When Al1 O3 V1 (R-3) is calculated with r²SCAN+U with independent particles and r²SCAN+U's gap, the independent-particle electronic dielectric constant is 4.69, the α at λ = 589 nm is 6.10 per μm and the theoretical maximum solar cell efficiency for a film 30 nm thick is 5.3 %.